| Formula | Space group | Method | Remark | Magnetic moment [μB/formula unit] |
|---|---|---|---|---|
| roterbärite (BiCuPdSe₃) | - | DFT-r2SCAN | - | 0.00 |
| Na2LiPb | P4/nmm | DFT-r2SCAN | - | 0.00 |
| tetragonal yttrium lead antimonide (Y₄PbSb₃) | I4/mmm, #139 | r2SCAN+rVV10 | - | 0.00 |
| orthorhombic barium titanium oxide (Ba₄Ti₃O₁₀) | Cmce, #64 | r2SCAN+rVV10 | - | 0.00 |
| hexagonal Ca-Pt-Sn compound Ca₃Pt₂Sn₃ | P6̄2m, #189 | DFT-r2SCAN | - | 0.00 |
| CaSmGa3O7 | Cmm2 | DFT-r2SCAN | 4f moments left out | 0.00 |
| rhombohedral HgGa₄As₄Se | R3m, #160 | r2SCAN+rVV10 | - | 0.00 |
| half-Heusler LiCdP | - | DFT-r2SCAN | - | 0.00 |
| ZnW2O6 | P42/mnm | DFT-r2SCAN | - | 0.00 |
| GaHfSbO6 | Pnc2 | r2SCAN+rVV10 | - | 0.00 |
| tetragonal La₂Mn₂O₃Se₂ | I4/mmm, #139 | r2SCAN+rVV10 | - | 0.00 |
| SmBi2O4Cl | P4/mmm | PBEsol+SOC | other calculations of this phase find no net moment | 4.95 |